First-principles data

Task: estimate the DFT-PBEsol result for Li$_{3}$LuSc$_{2}$Te$_{6}$ (#162).
Answer: unit cell volume (12 atoms) 302.8 Å³

Q: What does DFT-r2SCAN give for Sc$_{2}$CoRu$_{5}$B$_{2}$ (#127)?
A: The unit cell volume is 257.2 Å³ and the number of formula units Z is 2.

Q: What does DFT-PBE give for Sc$_{2}$TaNbO$_{8}$ (#3)?
A: The unit cell volume (12 atoms) is 142.5 Å³ and the volume per atom is 11.87 Å³.

Task: estimate the DFT (LDA) result for fluorite-type barium fluoride.
Answer: unit cell volume 222.5 Å³ and number of formula units Z 4